At the r2SCAN level, Sr$_5$Ga$_5$Sn (#187) shows a bulk modulus B$_0$ of 40 GPa.

According to r2SCAN, In$_3$AsS$_2$ (#71) has a bulk modulus B$_0$ of 67 GPa.

At the r2SCAN level, Ru2Si (I4/mmm) shows a bulk modulus B$_0$ of 288 GPa.

At the r2SCAN+rVV10 level, WRu3 (P-6m2) shows a bulk modulus B$_0$ of 336 GPa.

According to r2SCAN, LaNiRhIn2 (P4/nmm) has a bulk modulus B$_0$ of 97 GPa.

According to PET-OMat-S (machine-learned potential), LaZr5Al4 (P4/mmm) has a bulk modulus B$_0$ of 81 GPa.

At the r2SCAN level, ordered ZrSb$_{0.25}$As$_{0.5}$P$_{0.25}$ (#187) shows a bulk modulus B$_0$ of 123 GPa.

According to r2SCAN, CsAg$_2$TaTe$_4$ (#40) has a bulk modulus B$_0$ of 14 GPa.

According to r2SCAN, YAg$_2$Zn$_9$ (#166) has a bulk modulus B$_0$ of 92 GPa.

According to PBEsol, La$_3$TiO (#221) has a bulk modulus B$_0$ of 66 GPa.

At the r2SCAN level, Nb2PdS5 (C2/m) shows a bulk modulus B$_0$ of 64 GPa.

At the r2SCAN level, Hf$_3$PtAu$_2$Zn$_3$ (#189) shows a bulk modulus B$_0$ of 153 GPa.